We ran the RPA on the spins' coupling (on r²SCAN+U's orbitals) on wurtzite cobaltous oxide and found that its lead of parallel spins by the RPA is -54 meV per magnetic atom and its coupling across one anion by the RPA is -6.8 meV.
When MgCrV(PO₄)₂F₂ in P1̄, No. 2 is calculated with the RPA on the spins' coupling (on r²SCAN+U's orbitals) (remark: too small to rank the orders), the lead of parallel spins by the RPA is -1 meV per magnetic atom.
We ran the RPA on the spins' coupling (on r²SCAN+U's orbitals) on MgGaVO₄ in Imma, No. 74 (remark: too small to rank the orders) and found that its lead of parallel spins by the RPA is -2 meV per magnetic atom.